Compound & Symmetry & System & Functional & Remark & Result \\
\hline
Cl₃H₄NPd & P4̄m2, no. 115 & - & r2SCAN & - & effective mass of holes in the a–b plane 0.44 m0; mh* (∥ c) 0.15 m0 \\
KPPdS₄ & I4/mcm, no. 140 & - & r2SCAN+rVV10 & - & energy above the ground-state hull 0.0 meV atom⁻¹; cohesive energy 3.76 eV/atom; theoretical density 2.73 g/cm3 \\
BaS₅Sr₄ & Immm, no. 71 & - & r2SCAN+rVV10 & - & number of 5p electrons per barium atom in filled states 6.0; mean energy of the filled barium 5p states measured from the valence band edge -11.35 eV; number of 3p electrons per sulfur atom in filled states 5.5; mean energy of the filled sulfur 3p states measured from the valence band edge -1.03 eV \\
Fr2CrBr4 & I4/mmm & - & r2SCAN+U+rVV10 & - & total DOS at the Fermi energy calculated with SOC 0.10 per eV per atom \\
Au₂O₁₀Se₃ & Cmc2₁, no. 36 & point defect Cd(Au) & r2SCAN+rVV10 with HSE06 band edges & further charges may be stable & number of unpaired electrons per defect of charge 0 1; number of unpaired electrons per defect of charge -1 0.00 \\
K4Cr3Cl10 & I4/mmm & - & r2SCAN+U+rVV10 & - & NN Cr–Cl separation 2.43 Å; NN K–Cl separation 3.07 Å \\
Co3Ga & P63/mmc & (21-30) surface & r2SCAN & - & specific surface energy 1.65 J/m2 \\
Pmn21 Cu2MgSiS4(010) on I-42d AgGaTe2(103) & - & - & r2SCAN+rVV10 & - & separation work 0.26 J/m2; d_min (film–substrate) 2.55 Å; interface dipole 0.00 eV \\
Ge₂PdSn₃Y₃ & P6̄2m, no. 189 & - & r2SCAN & - & 4d-projected local density of states at the Fermi level per eV per yttrium atom 0.69; 4d-projected local density of states at the Fermi level per eV per palladium atom 0.25; 5s-projected local density of states at the Fermi level per eV per tin atom 0.10; 5p-projected local density of states at the Fermi level per eV per tin atom 0.33; 4s-projected local density of states at the Fermi level per eV per germanium atom 0.073; 4p-projected local density of states at the Fermi level per eV per germanium atom 0.32 \\
beta-quartz-type AlO₄P & - & - & r2SCAN & - & electric field gradient (EFG) Vzz at aluminum nuclei 1.16 ×10²¹ V/m²; (Vxx − Vyy)/Vzz at the Al site 0.53; Al NQCC (absolute value) 4.11 MHz; highest zero-field quadrupole resonance frequency of the Al nuclei 1.18 MHz; electric field gradient (EFG) Vzz at phosphorus nuclei 0.66 ×10²¹ V/m²; (Vxx − Vyy)/Vzz at the P site 0.57 \\
Mo2CoRh5 & Amm2 & - & r2SCAN & - & magnetic moment 0.00 Bohr magnetons per atom \\
C₂H₈Cl₃MnN & P2₁/c, no. 14 & - & r2SCAN+rVV10 & - & E_f -0.65 eV/atom \\
Pd₃Sn(100) (Pm3̄m)/MgF₂(100) (P4₂/mnm) stack & - & - & r2SCAN+rVV10 & - & d_min (film–substrate) 2.41 Å; interface dipole -0.09 eV \\
CoCuMnO₄ & C222₁, no. 20 & - & r2SCAN+U & - & number of 3d electrons per copper atom in filled states 9.2; mean energy of the filled copper 3d states measured from the valence band edge -3.50 eV; number of 3d electrons per cobalt atom in filled states 7.2; mean energy of the filled cobalt 3d states measured from the valence band edge -2.95 eV; number of 3d electrons per manganese atom in filled states 4.8; mean energy of the filled manganese 3d states measured from the valence band edge -4.53 eV \\
amorphous As₃₈Te₂₅Se₃₇ (at.%) & - & - & r2SCAN+rVV10 & a learned potential made the glass & average BEC of As 1.47 e; average BEC of Se -1.35 e; average BEC of Te -0.24 e \\
TlCuF5 & C2/c & - & r2SCAN & - & NN Cu–F separation 1.90 Å; NN Tl–F separation 2.03 Å \\